DFT results

r2SCAN+rVV10 predicts that amorphous Ta62Hf17Ge11Si10 oxide (remark: a learned potential made the glass) has an electronic dielectric constant of 3.84 and a static dielectric constant of 14.1.